First-principles data

formula; symmetry; theory; result
Ag9Pt; No. 47; GFN1-xTB (tight binding); volume of the unit cell (Z = 1) 187.2 Å³
Pd3Al; P63/mmc; DFT (r2SCAN); "volume of the unit cell 116.3 Å³; number of formula units Z 2"
AsPSr2Zn; No. 11; r2SCAN+rVV10; "volume of the unit cell 273.9 Å³; number of formula units Z 2"
GeHg7Mg8O16; No. 12; B3LYP; volume of the unit cell (Z = 2) 881.9 Å³
Sn2Te; No. 63; DFT (LDA); "volume of the unit cell 410.2 Å³; number of atoms in the cell 12; volume per atom 34.18 Å³"
Sr6Rh2Ag; P-31m; PET-OMat-S (machine-learned potential); volume of the unit cell (Z = 1) 356.8 Å³
α-AlH8KN4; -; DFT (r2SCAN); "volume of the unit cell 564.5 Å³; number of atoms in the cell 56; volume per atom 10.08 Å³"
LiIrAl2; Fm-3m; DFT (r2SCAN); "volume of the unit cell 216.2 Å³; number of formula units Z 4"
Sb2SnSrZn; No. 36; DFT (PBEsol); "volume of the unit cell 561.5 Å³; number of formula units Z 4"
Y2PdPb6; Fm-3m; DFT (r2SCAN); volume of the unit cell (Z = 4) 1040 Å³
Ba2C6F3; P-3m1; DFT (r2SCAN); volume of the unit cell (Z = 1) 142.1 Å³
BOPS3; No. 1; MACE-MPA-0 (machine-learned potential); volume of the unit cell (Z = 1) 105.3 Å³
AcCsO2; No. 194; DFT (r2SCAN); "volume of the unit cell 182.6 Å³; number of atoms in the cell 8"
La3Ru2Sn3; No. 12; DFT (r2SCAN); "volume of the unit cell 417.0 Å³; number of formula units Z 2"
Zr7TiO16; P1; HSEsol; volume of the unit cell (24 atoms) 261.1 Å³
Al3B3N3P2Sb; No. 157; PBEsol+D3(BJ); "volume of the unit cell 144.4 Å³; number of atoms in the cell 12; volume per atom 12.03 Å³"
Pd3SnTe; No. 59; r2SCAN+rVV10; "volume of the unit cell 188.9 Å³; number of formula units Z 2"
Ta4Mo3Pt; Pmmm; DFT (r2SCAN); volume of the unit cell (8 atoms) 133.0 Å³
CdIn3Mg2Sc6; No. 12; DFT (PBEsol); "volume of the unit cell 519.7 Å³; number of formula units Z 2"
Al4GaSiY2; No. 38; PET-OMat-S (machine-learned potential); "volume of the unit cell 307.6 Å³; number of atoms in the cell 16"
Mg2STe; No. 156; hybrid DFT (HSE06); "volume of the unit cell 222.6 Å³; number of formula units Z 2; volume per atom 27.83 Å³"
Cu2MgPd3; No. 164; r2SCAN+rVV10; "volume of the unit cell 81.96 Å³; number of atoms in the cell 6"
CdFeNpO6; P42nm; r2SCAN+U; "volume of the unit cell 229.3 Å³; number of formula units Z 2; volume per atom 12.74 Å³"
Be12HgS13; No. 146; hybrid DFT (HSE06); "volume of the unit cell (hexagonal axes) 1171 Å³; number of atoms in the cell 78"
Mo5Ta3; No. 99; DFT (PBEsol); "volume of the unit cell (Z = 1) 128.8 Å³; volume per atom 16.10 Å³"
InNTi2; No. 160; SevenNet-l3i5 (machine-learned potential); "volume of the unit cell (hexagonal axes, 12 atoms) 175.6 Å³; volume per atom 14.63 Å³"
InIrLa2; No. 123; DFT (r2SCAN); "volume of the unit cell 108.8 Å³; number of atoms in the cell 4; volume per atom 27.20 Å³"
AgLaMgSi2; No. 22; HISS+SOC; "volume of the unit cell (Z = 4) 406.3 Å³; volume per atom 20.32 Å³"
YNbO4 (yttrium niobate); No. 115; AM05; "volume of the unit cell 68.11 Å³; number of atoms in the cell 6; volume per atom 11.35 Å³"
SrMgAg2; R-3m; DFT (r2SCAN); volume of the unit cell (hexagonal axes, 12 atoms) 314.8 Å³
Pb4Se5Sn; No. 12; PET-MAD-S 1.6 (machine-learned potential); "volume of the unit cell 583.8 Å³; number of atoms in the cell 20"
alpha-germanium selenide; -; r2SCAN+rVV10; "volume of the unit cell 189.2 Å³; number of atoms in the cell 8"